Computed values

Formula  Theory  Remark  Result
aluminum-doped 4H-SiC with a doping concentration of 10^18.1 cm⁻³, annealed at 1950 °C after growth at 2100 °C, an anion share of 1 and a hydrogen pressure of 10^−4 bar  Ours   (r2SCAN)  hydrogen from H2 or its compound with the anion, whichever gives it the lower chemical potential  log₁₀ of the hole density in cm⁻³ 17.52; decimal logarithm of the compensation charge density in cm⁻³ 13.34; log₁₀ of the solubility C_sol in cm⁻³ 20.57; supersaturation of the dopant -1.84 eV
WSe2:Ta (N_Ta = 10^20.6 cm⁻³, T_growth = 650 °C, anion share = 0.6)  Ours   (r2SCAN)  -  log₁₀ of the hole density in cm⁻³ 20.60; acceptor transition level relative to the VBM 0.0911 eV; log₁₀ of the solubility C_sol in cm⁻³ 20.64; supersaturation of the dopant -0.0210 eV
crystal of AlSb with zinc doping of 10^19.35 per cm³, thermally annealed at 400 °C following 500 °C growth at anion share 0.6 under hydrogen at 10^−1 bar  VASP (PBEsol with hybrid band edges)  -  log₁₀ of the hole density in cm⁻³ 19.32; decimal logarithm of the compensation charge density in cm⁻³ 17.75; supersaturation of the dopant 0.0860 eV
ZnTe:Li,S with 45% CdTe ([Li] = 10^20.3 cm⁻³, [S] = 10^19.5 cm⁻³, growth temperature 1000 °C, anion share 0.85)  Ours   (r2SCAN)  -  log₁₀ of the hole density in cm⁻³ 20.14; decimal logarithm of the compensation charge density in cm⁻³ 19.1; log₁₀ of the solubility C_sol in cm⁻³ 20.97; supersaturation of the dopant -0.132 eV
GaP incorporating 45% InP and 10^18.27 beryllium atoms per cm³, grown at 1000 °C with anion share 0.55 under a hydrogen pressure of 10^−1 bar and subsequently heat-treated at 475 °C  Ours   (r2SCAN)  -  log₁₀ of the hole density in cm⁻³ 18.17; decimal logarithm of the compensation charge density in cm⁻³ 12.82; supersaturation of the dopant -0.611 eV
MoS2:Nb (N_Nb = 10^19.3 cm⁻³, T_growth = 700 °C, anion share = 0.3)  Ours   (r2SCAN)  -  log₁₀ of the hole density in cm⁻³ 18.78; log₁₀ of the solubility C_sol in cm⁻³ 20.13; supersaturation of the dopant -0.406 eV
diamond (C), doped with 10^17.4 cm⁻³ B, grown at 975 °C  Ours   (r2SCAN)  -  log₁₀ of the hole density in cm⁻³ 16.35; log₁₀ of the solubility C_sol in cm⁻³ 18.96; supersaturation of the dopant -0.724 eV
silicon containing 10^18 boron atoms per cm³, grown in a 10^−2 bar hydrogen atmosphere at 1200 °C and then heat-treated at 375 °C  VASP (PBEsol with hybrid band edges)  -  log₁₀ of the hole density in cm⁻³ 17.95; acceptor transition level relative to the VBM 0.0274 eV; log₁₀ of the solubility C_sol in cm⁻³ 19.95; supersaturation of the dopant -0.766 eV
crystal of AlSb with magnesium doping of 10^19 per cm³, thermally annealed at 450 °C following 600 °C growth at anion share 0.5 under hydrogen at 10^−1 bar  VASP (PBEsol)  -  log₁₀ of the hole density in cm⁻³ 19.00; decimal logarithm of the compensation charge density in cm⁻³ 14.01; supersaturation of the dopant -0.150 eV
SnS, doped with 10^19.43 cm⁻³ Na and 10^19.4 cm⁻³ Pb, grown at 200 °C with anion share 1  VASP (PBEsol with hybrid band edges)  -  log₁₀ of the hole density in cm⁻³ 19.43; log₁₀ of the solubility C_sol in cm⁻³ 19.28; supersaturation of the dopant 0.0315 eV
GaSb, doped with 10^19.88 cm⁻³ Zn, grown at 700 °C with anion share 0.9  VASP (PBEsol with hybrid band edges)  -  log₁₀ of the hole density in cm⁻³ 19.88; decimal logarithm of the compensation charge density in cm⁻³ 17.11; supersaturation of the dopant -0.347 eV
Ge, doped with 10^17.5 cm⁻³ Ga, grown at 600 °C  VASP (PBEsol)  -  log₁₀ of the hole density in cm⁻³ 18.79; acceptor transition level relative to the VBM 0.00790 eV